First-principles data

Calculations on tetragonal Pd5AuBi (P4/mmm) with DFT-PBEsol yield an atomic volume of 17 Å^3/atom. Calculations on orthorhombic Ba2PtB10 (Pbam) with DFT-r2SCAN yield an atomic volume of 12 Å^3/atom. With DFT-HSE06, we obtain for Ga6N5As (P31m) an atomic volume of 13 Å^3/atom. With DFT-r2SCAN, we obtain for orthorhombic ZnMnHfS4 (Imma) an atomic volume of 20 Å^3/atom.